BiPd3Ca2 (No. 166) / DFT-r2SCAN / formation energy: -0.7 eV/atom
CrIn2FeO6 (No. 146) / DFT-HSE06 / calculated band gap: 3.2 eV
Na3SbTe4 (No. 12), using the Ag3SbTe4 cell parameters / DFT-r2SCAN / mean distance to the nearest neighbour: 2.924 Å / mean distance from the Na site to its 6 nearest neighbours: 3.009 Å
ZrSiS (zirconium silicon sulfide) (No. 129) / DFT-r2SCAN / permittivity at 633 nm (ε1): 11 / permittivity at 633 nm (ε2): 13
Ga2Mn3O8 (No. 12) / r²SCAN+U / energy above hull: 12 meV/atom / density: 5.08 g/cm³
Mn2MoB4 (No. 71) / DFT-r2SCAN / magnetisation: 0.83 T / spin polarisation at Fermi level: -23 %
MgYGaSn (Pmmm) / vdW-DF3-opt2 / calculated band gap: 0.0 eV
Au2WNb2 (No. 139) / MACE-MPA-0 (machine-learned potential) / shear modulus (Hill average): 54.95 GPa / Young's modulus (Hill average): 147.4 GPa / elastic constant C11: 248.3 GPa / elastic constant C12: 154.1 GPa / elastic constant C13: 134.8 GPa / elastic constant C33: 145.6 GPa